DFT results

CuAu(101)/TiN(110) stack; r2SCAN+rVV10; W_sep: 2.32 J/m^2; metal–substrate work of adhesion W_a (not exceeding 2σ_metal): 2.32 J/m^2; equilibrium contact angle: 49.3 deg; interfacial distance: 2.23 Å
Ta₃N₅(001) with a SrBi₂O₄(100) overlayer; r2SCAN+rVV10; W_sep: 1.15 J/m^2; shortest film–substrate distance: 1.97 Å; interface dipole: -2.09 eV